DFT results

1. I2KTl in R-3m: SevenNet-0 (machine-learned potential) V/N 46.3 A^3/atom
2. DyGeSn in Cmcm: r2SCAN rigidity modulus 45.7 GPa, Young's modulus E 113 GPa, lateral contraction ratio ν 0.24, ρ 8.30 g/cc, inverse volume compressibility 69.3 GPa, universal elastic anisotropy (AU) 0.70